Simulation summary

Crystal; Space group; System; Method; BEEF-vdW ensemble uncertainty in the N adsorption energy [eV]; BEEF-vdW ensemble uncertainty in the O adsorption energy [eV]; Spread of the difference between the N* and O* binding energies across the BEEF-vdW ensemble [eV]
Ru2Rh3; R-3m; (0001) surface; the study of adsorption in BEEF-vdW (on RPBE's structures); 0.25; 0.21; 0.28